First-principles data

Compound & Space group & Functional & Largest Ni–ligand distance in the first coordination shell [Å] \\
\hline
Mn5FePt2Ni8 & P-1 & PBEsol & 2.655 \\